Crystal & Symmetry & Case & Functional & Remark & Phonon cutoff energy [meV] \\
\hline
PTi$_2$ & #189 & - & r²SCAN & - & 64 \\
CaPt$_2$Y & #123 & - & PBEsol+SOC & - & 29 \\
ThRh2 & P63/mmc & - & PBEsol+SOC & - & 20 \\
Al$_2$IrRh & #225 & - & PBEsol+SOC & - & 51 \\
AgCd$_2$InS$_4$ & #121 & n-type conduction & PBEsol on HSE06 bands & - & 41 \\
Ta3Al2C & P4132 & - & r²SCAN & - & 88 \\
Au$_2$BaMg$_2$ & #139 & - & r²SCAN & - & 33 \\
PPd$_5$Tl & #123 & - & PBEsol+SOC & - & 42 \\
CN$_3$Ti$_4$ & #13 & - & PBEsol & - & 85 \\
CdI2-type HfSe$_2$ & - & n-type conduction & PBEsol on HSE06 bands+SOC & The power factor isn't converged with the carriers' mesh of wavevectors & 27 \\
PtRhSb$_2$ & #164 & - & PBEsol+SOC & - & 28 \\
C14 Laves phase Cd$_2$Yb & - & - & r²SCAN & - & 22 \\
SiTa$_2$V$_3$ & #194 & - & PBEsol+SOC & - & 54 \\